Simulation summary

| compound | space group | method | calculated band gap Eg [eV] |
|---|---|---|---|
| Sc2SbP | No. 194 | HSE06 | 0.00 |